DFT results

## Sn3SeS5 [R3]
r²SCAN results
remark: doubtful: it includes the strain energy of another functional's geometry
formation energy: -0.5 eV per atom

## N [Immm], at p = 4.5 GPa
TASK results
remark: doubtful
hole mass (harmonic mean over directions): 3.385 m_e

## wurtzite InSb, evaluated at temperature T = 600 K
r2SCAN+rVV10 results
lattice thermal conductivity: 4.5 W/(m K)
isotopically pure lattice thermal conductivity: 4.5 W/(m K)
lattice thermal conductivity in 100 nm grains: 2.6 W/(m K)
lattice thermal diffusivity: 3.8 mm²/s
isochoric heat capacity: 1.19 MJ/(m³ K)
heat capacity weighted anharmonic linewidth percent of frequency: 2.9

## Rb2AsBr5 [I4mm, #107]
GGA-PBEsol results
mean electron effective mass: 0.64 electron masses

## SrGe$_{2}$F$_{6}$ [C2/m], (001) face, top layer Ge, then F, from the bulk band edges
r2SCAN+rVV10 results
surface electron affinity: 2.4 eV

## Sn$_{4}$PtPd$_{5}$ [Immm]
r²SCAN results
electrons per atom (filled shells, Sn 5p): 2.6
band centre from the Fermi level (filled shells, Sn 5p): -3.73 eV

## Ga$_{2}$Pt$_{2}$ScSr [P$\bar{3}$m1]
r²SCAN results
remark: metallic, and in good metals electrons carry most of the heat
electronic thermal conductivity by Wiedemann Franz at 300 K: 32 W/(m K)
bulk over shear modulus: 2.82
longitudinal sound speed: 3.81 km/s
transverse sound speed: 1.87 km/s
mean sound speed: 2.10 km/s
Debye temperature: 228 K
minimum lattice thermal conductivity: 0.56 W/(m K)

## Eu2FeH6 [Fm-3m]
r²SCAN results
volume: 11 Å³ per atom

## antifluorite ReK$_{2}$Cl$_{6}$ [Fm$\bar{3}$m], uniaxially strained by +3% along [001]
PBEsol0 results
remark: not the ground state
net magnetic moment: 0.3 μB per atom

## AlGaZn$_{3}$Se$_{6}$ [R3]
r²SCAN results
mean longitudinal polar phonon: 29 meV

## CrGaAsO$_{6}$ [P4$_{2}$nm]
r2SCAN+U results
other spins edge below the valence band top: 0.24 eV
other spins edge above the conduction band bottom: 1.90 eV

## ordered Sc$_{0.25}$In$_{0.25}$Al$_{0.5}$N [R$\bar{3}$m], at p = 2.5 GPa
PET-OMat-S+D3(BJ) (machine-learned potential) results
mean lattice thermal conductivity at 300 K: 13.30 W/(m K)
lattice thermal conductivity across the c axis at 300 K: 14.97 W/(m K)
lattice thermal conductivity along the c axis at 300 K: 9.964 W/(m K)
mean lattice thermal conductivity at 300 K with a single isotope of each element: 13.31 W/(m K)

## Ni$_{3}$O$_{5}$H$_{4}$ [P$\bar{3}$m1]
r2SCAN+U+rVV10 results
Neel temperature: 153 K
mean field temperature: 256 K
magnon bandwidth: 73 meV
fastest magnon speed: 3.0 km/s
slowest magnon speed: 0.87 km/s

## La2Ag2Au [Amm2]
r²SCAN results
states at Fermi level with spin-orbit coupling: 0.68 per eV per atom

## AlPt$_{2}$Ca$_{2}$ [Fdd2]
r²SCAN results
formation energy: -1.1 eV per atom

## CdSiSb2 [I-42d]
r2SCAN with spin–orbit coupling results
remark: The undoped crystal's own electrons and holes change the coefficient by 10 μV/K or more up to 10¹⁹ per cm³ at 900 K, and the second set's often at heavier doping and lower temperature too. Those values hang on the gap, and on giving electrons and holes the same relaxation time. r2SCAN usually makes a gap too narrow. HSE06 gives these bands a gap of 0.84 eV
undoped Seebeck coefficient with scattering by density of states (300 K): -838 μV/K
undoped Seebeck coefficient with scattering by density of states (600 K): -425 μV/K
undoped Seebeck coefficient with scattering by density of states (900 K): -271 μV/K

## MnMo$_{3}$Nb$_{4}$ [P4/mmm]
r²SCAN results
plasma frequency: 5.07 eV
rms Fermi velocity: 5.26 ×10⁵ m/s
resistivity times mean free path: 10.8 ×10⁻¹⁶ Ω m²
lowest plasma frequency: 2.96 eV
highest plasma frequency: 5.84 eV
resistivity times mean free path along best axis: 8.18 ×10⁻¹⁶ Ω m²

## Pd$_{2}$Ta [I4/mmm], (001) face, 12.5 Å thick layer
r²SCAN results
density of states within about 0.2 eV of the Fermi level: 0.623 states/eV per atom

## MgGeTeO6 [P-31c], Te vacancy, in equilibrium with the phases into which the crystal would decompose
r2SCAN with HSE06 band edges results
remark: further charges may be stable
formation energy with Fermi level at valence band top (charge +4): 6.00 eV
formation energy with Fermi level at valence band top (charge +3): 5.50 eV
formation energy with Fermi level at valence band top (charge +2): 6.73 eV
formation energy with Fermi level at valence band top (charge +1): 8.23 eV
formation energy with Fermi level at valence band top (charge 0): 10.19 eV
formation energy with Fermi level at valence band top (charge -1): 12.93 eV

## Ir$_{9}$Ti$_{2}$Hf [P$\bar{3}$m1]
HSE06 results
remark: doubtful: it includes the strain energy of another functional's geometry
formation energy: -0.9 eV per atom

## Pd$_{2}$Ni$_{3}$W [Cmmm]
r²SCAN results
nearest neighbours (W–Ni): 2.53 Å
nearest neighbours (Ni–Pd): 2.56 Å

## Ga$_{4}$Mg$_{2}$Y [C2/c]
r²SCAN results
resistivity times mean free path along worst axis: 31.5 ×10⁻¹⁶ Ω m²

## Ge$_{2}$HfO$_{4}$ [P4$_{2}$/mbc]
HSE06 results
theoretical band gap: 2.8 eV

## V$_{2}$MgO$_{4}$ [P$\bar{1}$]
r2SCAN+U results
elastic constant (C24): 24.1 GPa
elastic constant (C25): -0.2 GPa
elastic constant (C26): 21.1 GPa
elastic constant (C34): 12.2 GPa
elastic constant (C35): -2.8 GPa
elastic constant (C36): -3.0 GPa